When AuBiSr (P63/mmc) is calculated with r²SCAN+rVV10, the Bi quadrupolar coupling constant CQ (absolute value) is 585 MHz and the position of the highest-frequency peak in the bismuth NQR spectrum is 97.5 MHz.

When NpI2Br2 (P2/m) is calculated with r²SCAN+rVV10, the Br quadrupolar coupling constant CQ (absolute value) is 97.6 MHz and the position of the highest-frequency peak in the bromine NQR spectrum is 50.3 MHz.

When EuInI3 (Cmcm) is calculated with r²SCAN+rVV10, the In quadrupolar coupling constant CQ (absolute value) is 57.1 MHz and the position of the highest-frequency peak in the indium NQR spectrum is 9.47 MHz.

We ran r2SCAN on F9SrTl3Zn2 (P-3m1) and found that its Zn quadrupolar coupling constant CQ (absolute value) is 2.63 MHz and its position of the highest-frequency peak in the zinc NQR spectrum is 0.788 MHz.

We ran r2SCAN on Rh4Pt2Sn2B (I4/mmm) and found that its B quadrupolar coupling constant CQ (absolute value) is 0.196 MHz and its position of the highest-frequency peak in the boron NQR spectrum is 0.098 MHz.

When α-Cl3Gd2N is calculated with r2SCAN, the N quadrupolar coupling constant CQ (absolute value) is 0.410 MHz and the position of the highest-frequency peak in the nitrogen NQR spectrum is 0.344 MHz.

We ran r2SCAN on NiPdY6 (Pmc21) and found that its Pd quadrupolar coupling constant CQ (absolute value) is 235 MHz and its position of the highest-frequency peak in the palladium NQR spectrum is 68.7 MHz.

When CrNa3Sc3Te8 (R-3m) is calculated with r²SCAN+rVV10, the Sc quadrupolar coupling constant CQ (absolute value) is 4.41 MHz, the position of the highest-frequency peak in the scandium NQR spectrum is 0.891 MHz, the electric field gradient Vzz at Cr is -1.45 ×10²¹ V/m², the asymmetry parameter η of the Cr EFG tensor is 0.00, the Cr quadrupolar coupling constant CQ (absolute value) is 5.28 MHz and the position of the highest-frequency peak in the chromium NQR spectrum is 2.64 MHz.